Calculated properties

DFT-PBEsol gives Ir2Mg2ScTiZn2 (P-4m2) a wavenumber of the lowest-lying optical phonon at the Brillouin zone centre (negative if imaginary) of 57.72 cm-1.
hybrid DFT (HSE06) predicts that Mg3ZnSi2O8 (Cm) (+1% uniaxial strain along [001]) has a wavenumber of the lowest-lying optical phonon at the Brillouin zone centre (negative if imaginary) of 80.28 cm-1.
DFT-PBEsol predicts that PbSeTe3Zn3 (Pmm2) (on the lattice of PbCd3SeTe3) has a wavenumber of the lowest-lying optical phonon at the Brillouin zone centre (negative if imaginary) of 37.03 cm-1, an average high-frequency dielectric constant of 9.354 and a polarization-averaged long-wavelength refractive index of 3.058.
DFT (r2SCAN) predicts that ordered Mg0.75Hg0.25S0.5Se0.5 (R3m) has a wavenumber of the lowest-lying optical phonon at the Brillouin zone centre (negative if imaginary) of 27.65 cm-1, an average high-frequency dielectric constant of 4.975 and a polarization-averaged long-wavelength refractive index of 2.230.
PET-MAD-S 1.6 (machine-learned potential) predicts that AgAlCd2Se4 (I-42m) has a wavenumber of the lowest-lying optical phonon at the Brillouin zone centre (negative if imaginary) of 35.21 cm-1.
DFT-PBEsol predicts that NiSn2 (R-3m) (on the lattice of AuSn2) has a wavenumber of the lowest-lying optical phonon at the Brillouin zone centre (negative if imaginary) of 47.25 cm-1.
DFT-PBEsol gives Br6Na2PbSr (R3) a wavenumber of the lowest-lying optical phonon at the Brillouin zone centre (negative if imaginary) of 40.52 cm-1, an average high-frequency dielectric constant of 3.511, a polarization-averaged long-wavelength refractive index of 1.874 and an extraordinary minus ordinary refractive index of -0.007.
PET-OMAD-S (machine-learned potential) gives GaB3N3As (R3m) a wavenumber of the lowest-lying optical phonon at the Brillouin zone centre (negative if imaginary) of 103.2 cm-1.
DFT (r2SCAN) gives AgZn3InS5 (P1) (at 2 GPa) a wavenumber of the lowest-lying optical phonon at the Brillouin zone centre (negative if imaginary) of 43.06 cm-1, an average high-frequency dielectric constant of 5.793 and a polarization-averaged long-wavelength refractive index of 2.407. Measurements on AgZn3InS5 (phase not stated) at ambient pressure find a refractive index of 2.5 (at 532 nm, along c, 298 K).
DFT (LDA) predicts that PbSe2 (I4/mcm) has a wavenumber of the lowest-lying optical phonon at the Brillouin zone centre (negative if imaginary) of -42.60 cm-1.
DFT (r2SCAN) gives Au2GaMn (Fm-3m) (on the lattice of MnCu2Ga) a wavenumber of the lowest-lying optical phonon at the Brillouin zone centre (negative if imaginary) of 146.0 cm-1.
hybrid DFT (HSE06) gives HgHf2Ti (P4/mmm) (on the lattice of MgHf2Ti) a wavenumber of the lowest-lying optical phonon at the Brillouin zone centre (negative if imaginary) of 53.32 cm-1.
PET-OMat-S (machine-learned potential) predicts that Sc3Co6ZnIn2 (C2/m) has a wavenumber of the lowest-lying optical phonon at the Brillouin zone centre (negative if imaginary) of 73.66 cm-1.
PET-OMat-S (machine-learned potential) gives ordered In0.5Al0.5BP2 (Pmm2) a wavenumber of the lowest-lying optical phonon at the Brillouin zone centre (negative if imaginary) of 87.31 cm-1, an isotropic average of the lattice thermal conductivity tensor at 300 K of 25.26 W/(m·K) and an isotropic average of the lattice thermal conductivity tensor at 300 K in the absence of isotopic disorder of 25.61 W/(m·K).
DFT (r2SCAN) gives ordered Mg0.25Hg0.25Zn0.5Te (P3m1) a wavenumber of the lowest-lying optical phonon at the Brillouin zone centre (negative if imaginary) of 21.40 cm-1.
SevenNet-0 (machine-learned potential) predicts that LuNbSe4 (C2/c) has a wavenumber of the lowest-lying optical phonon at the Brillouin zone centre (negative if imaginary) of 46.63 cm-1.